Ca3 Pd4 Sn2 (space group C2/m, monoclinic) | r²SCAN | energy above the convex hull 48 meV/atom | crystal binding energy relative to isolated atoms 4.01 eV/atom | N(EF) 0.39 per eV per atom | unrenormalised electronic heat capacity coefficient 8.37 mJ/(mol K²) | density 6.38 g/cm^3 | SOC-corrected formation energy -0.766 eV/atom